- AlBN$_2$ (P3m1, trigonal): AM05 unit cell volume 32.99 Å³, number of atoms in the cell 4